Formula & Space group & Method & Result \\
\hline
tetragonal ordered CaTe$_{0.2}$Se$_{0.8}$ & I4/m, tetragonal & r2SCAN+rVV10 & averaged Ca self-IFC 76 N/m; averaged Te self-IFC 102 N/m; averaged Se self-IFC 80 N/m \\
LaY3Sc4O12 & Pm & r2SCAN & averaged La self-IFC 214 N/m; averaged Y self-IFC 205 N/m; averaged Sc self-IFC 274 N/m; averaged O self-IFC 169 N/m \\
orthorhombic CuRb$_{2}$S$_{4}$Ta & Fddd, orthorhombic & r2SCAN+rVV10 & averaged Rb self-IFC 26 N/m; averaged Cu self-IFC 83 N/m; averaged Ta self-IFC 460 N/m; averaged S self-IFC 142 N/m \\
monoclinic K$_{4}$(CO$_{3}$)$_{2}$·3H$_{2}$O & C2/c, monoclinic & r2SCAN+rVV10 & averaged K self-IFC 48 N/m; averaged H self-IFC 243 N/m; averaged C self-IFC 879 N/m; averaged O self-IFC 415 N/m \\